Calculations on the 121Sb Mössbauer spectrum of ScSbSe3 (P21/m) with r2SCAN+rVV10 yield an isomer shift against InSb (Sb) of -6.56 mm/s, a quadrupole coupling (Sb) of 3.75 mm/s, a field gradient Vzz (Sb) of -8.56 ×10²¹ V/m² and a field gradient's asymmetry (Sb) of 0.04.